DFT results

lanthanum manganese fluoride LaMnF7 (space group P21/c) by r2SCAN+U -> mean Bader charge (La) 2.44 e, mean Bader charge (Mn) 2.31 e, mean Bader charge (F) -0.68 e
SrAg2ZnIn (space group Imm2) by r2SCAN -> shear modulus 14.8 GPa, Young's modulus 40.8 GPa, Poisson ratio 0.38, density 6.86 g/cm³, hydrostatic bulk modulus 55.3 GPa, universal anisotropy index 0.80
O7 P4 S1 (space group P-1) by r2SCAN+rVV10 -> electron density of states mass 2.4 m_e, effective density of conduction states at 300 K 9.1e+19 per cm³, distance to the next conduction band 0.15 eV, hole mass 2.8 m_e, hole density of states mass 4.6 m_e, effective density of valence states at 300 K 2.5e+20 per cm³
cubic SrF2(110) on top of orthorhombic SrY2O4(001), fit 2 by r2SCAN+rVV10 with HSE06 band edges -> valence offset (film less substrate) -3.62 eV, conduction offset (film less substrate) 0.148 eV
tetragonal IrO2(100)/rhombohedral CaPtF6(12-32) interface by r2SCAN+rVV10 with HSE06 band edges (remark: this method failed a lab check: a barrier's change between two metals on one substrate) -> electron barrier 1.19 eV, hole barrier 3.46 eV
zinc-blende GaAs (space group F-43m), Sn on Ga's site next to a vacancy of Ga by r2SCAN (remark: Sn_Ga–v_Ga can rearrange into a lower defect) -> transition level above valence band (0/-1) 0.14 eV, transition level above valence band (-1/-2) 0.34 eV
lead tin selenide PbSn4Se5 (space group R-3m) by vdW-DF (remark: doubtful: it includes the strain energy of another functional's geometry) -> formation energy -0.49 eV/atom
Ag2MgSnS4 (space group P-42m), Sb on Sn's site by HSE06 -> transition level above valence band (+1/0) 1.05 eV, transition level below conduction band (+1/0) 0.54 eV, transition level above valence band (0/-1) 1.45 eV, transition level below conduction band (0/-1) 0.14 eV
Fe1 Mg1 O14 P4 V1 (space group P1) by r2SCAN+U -> energy above hull 60 meV/atom, density 2.96 g/cm³
lanthanum plutonium nitride LaPuN2 (space group R-3m) by r2SCAN -> volume 16.6 Å³/atom
barium terbium sulfide BaTb2S4 (space group Pnma), absolute temperature 300 K by r2SCAN+rVV10 -> median free path (heat carriers) 44 nm, median speed (heat carriers) 2.3 km/s, median lifetime (heat carriers) 17 ps
zinc-blende Si0.5Ge0.5, nearest-neighbor B_{Si}–V_{Si} pair, long-range-ordered alloy by r2SCAN (remark: B_Si–v_Si(-3) can rearrange into a lower defect; B_Si–v_Si can rearrange into a lower defect; B_Si(-1) can rearrange into a lower defect) -> binding energy (positive if they attract) (B_Si(-1) + v_Si(-2) → B_Si–v_Si(-3)) -0.41 eV